Computed values

| compound | symmetry | case | method | 50% quantile of the κL-weighted phonon frequency distribution [cm-1] | 90% quantile of the κL-weighted phonon frequency distribution [cm-1] |
|---|---|---|---|---|---|
| SnInFe2O6 | P1 | at 300 K | r2SCAN+U | 61 | 156 |